crystal	space group	case	theory	avg. in-plane stress (+ = tension) [GPa]
orthorhombic NiRu$_5$W$_2$	Amm2, orthorhombic	biaxially strained by +2% in the (001) plane, cell otherwise fixed	DFT-r2SCAN	13.75
zinc-blende mercury selenide	F$\bar{4}$3m, cubic	(110)-plane biaxial strain: -2%	DFT-HSE06	-1.553